[HISS] tetragonal MgSeO₄ (I4̄): V/N = 20 A^3/atom
[r2SCAN meta-GGA] trigonal CuAsF₆ (P3̄1c): V/N = 13 A^3/atom
[DFT-LDA] tetragonal CuAgZnSiTe₄ (I4̄): V/N = 27 A^3/atom
[r2SCAN meta-GGA] monoclinic KPuO(PO₄) (C2/c): V/N = 15 A^3/atom
[PET-OMat-S+D3(BJ) (machine-learned potential)] Y2ZnSnN4 (Pm): V/N = 16 A^3/atom
[r2SCAN meta-GGA] monoclinic Zr-Au-Al compound Zr₂Au₃Al₂ (C2/m): V/N = 18 A^3/atom
[r2SCAN+rVV10] monoclinic Ba-Rh-Bi compound Ba₆RhBi₂ (P2₁/c): V/N = 45 A^3/atom
[r2SCAN meta-GGA] rhombohedral ordered In₂Se₀.₅S₀.₅ (R3m), 1/1 superlattice: V/N = 26 A^3/atom
[mBEEF] RbKPtC2 (P3m1): V/N = 26 A^3/atom
[r2SCAN+rVV10] orthorhombic zinc tin oxide Zn₄SnO₅ (Pca2₁): V/N = 14 A^3/atom
[r2SCAN meta-GGA] tetragonal Ti-Al compound Ti₄Al₅ (I4/mmm): V/N = 16 A^3/atom
[r2SCAN meta-GGA] monoclinic potassium sodium neptunium oxide K₃NaNp₂O₆ (C2/c): V/N = 17 A^3/atom
[r2SCAN meta-GGA] tetragonal ordered ScIn₀.₂Ga₀.₈ (P4/mmm): V/N = 19 A^3/atom
[r2SCAN meta-GGA] rhombohedral lutetium rhodium oxide LuRhO₃ (R3c): V/N = 12 A^3/atom
[HSE06 hybrid DFT] tetragonal niobium molybdenum vanadium carbide NbMoV₂C₂ (P4mm): V/N = 12 A^3/atom
[r2SCAN meta-GGA] orthorhombic zinc beryllium sulfide ZnBe₂S₃ (Fdd2): V/N = 16 A^3/atom